First-principles data

EAM (force field) predicts that trigonal FeCo2 (P-3m1) has a volume of the conventional unit cell of 33.71 Å³ and a number of formula units Z of 1.

AM05 predicts that trigonal Zr3Al3Si2C4 (P-3m1) has a volume of the conventional unit cell (12 atoms) of 160.7 Å³.

r²SCAN+rVV10 predicts that rhombohedral Be2CON2 (R-3m) has a unit cell volume (hexagonal axes) of 856.4 Å³ and a number of atoms in the cell of 108.

r²SCAN predicts that orthorhombic V3CrRu4 (Pmmm) has a volume of the conventional unit cell (8 atoms) of 107.5 Å³ and a volume per atom of 13.44 Å³.

PBEsol predicts that Ga7NP3As3 (R3m) has a unit cell volume (hexagonal axes, 42 atoms) of 836.3 Å³.

PBE gives Mg2Mn2SeTe3 (P3m1) (remark: not the ground state) a conventional cell volume of 195.6 Å³ and a number of formula units Z of 1.

PBE+D3(BJ) predicts that tetragonal InAlSb2 (I-42d) has a unit cell volume of 512.6 Å³ and a number of formula units Z of 4.

r²SCAN+rVV10 gives orthorhombic Na2S3 (Cmcm) a cell volume V of 519.2 Å³, a number of atoms in the cell of 20 and a volume per atom of 25.96 Å³.

BEEF-vdW gives ScMg3 (I-43m) a volume of the conventional unit cell (32 atoms) of 752.6 Å³ and a volume per atom of 23.52 Å³.

r²SCAN+rVV10 predicts that Sn2GeTe6 (P-3m1) has a unit cell volume (Z = 1) of 270.7 Å³.

PBE gives tetragonal RhCu2 (I4/mmm) a unit cell volume (Z = 2) of 76.84 Å³.

r²SCAN gives orthorhombic MgZnAl4O8 (Amm2) a cell volume V (28 atoms) of 239.8 Å³.

r²SCAN predicts that monoclinic KVO3·H2O (P2_1/m) has a unit cell volume of 205.9 Å³, a number of atoms in the cell of 16 and a volume per atom of 12.87 Å³.

r²SCAN gives TlBa2YCu2O7 (P4/mmm) a unit cell volume (Z = 1) of 185.8 Å³.

PBE gives orthorhombic CsNaCd8P6 (Pmmm) a conventional cell volume (16 atoms) of 414.0 Å³.

PBE+D3 gives monoclinic Cd2Zn2S3Se (Pm) a cell volume of 185.6 Å³ and a number of atoms in the cell of 8.

r²SCAN predicts that cubic Zr3GeO8 (P-43m) has a unit cell volume of 130.1 Å³, a number of formula units Z of 1 and a volume per atom of 10.84 Å³.

r²SCAN predicts that orthorhombic La6MgCo2 (Immm) has a volume of the unit cell (36 atoms) of 1060 Å³ and a volume per atom of 29.44 Å³.

rSCAN predicts that monoclinic Ti4RuPtSi4 (C2/m) has a cell volume (Z = 2) of 296.5 Å³.

r²SCAN predicts that hexagonal V4GaC2 (P6_3/mmc) has a conventional cell volume of 158.3 Å³, a number of formula units Z of 2 and a volume per atom of 11.31 Å³.

r²SCAN predicts that GaCrSiO5 (Pnnm) has a unit cell volume (Z = 4) of 369.0 Å³.

r²SCAN+rVV10 predicts that monoclinic La3Ac3B2N7 (Cm) has a conventional cell volume of 495.3 Å³, a number of atoms in the cell of 30 and a volume per atom of 16.51 Å³.

r²SCAN predicts that cubic CuCr2S4 (Fd-3m) has a volume of the unit cell of 951.4 Å³ and a number of atoms in the cell of 56.

MACE-MPA-0 (machine-learned potential) predicts that tetragonal Th2Al (I4/mcm) has a unit cell volume (Z = 4) of 336.0 Å³.